| crystal | symmetry | functional | shear modulus of a randomly oriented polycrystal [GPa] | E_iso [GPa] | ν_iso | c11 [GPa] | c12 [GPa] | c13 [GPa] | experiment |
|---|---|---|---|---|---|---|---|---|---|
| BaB6 | Pm-3m | optB86b-vdW | 133 | 307 | 0.156 | 391 | 27.5 | 27.5 | Young's modulus = 385 GPa (CaB6 type) |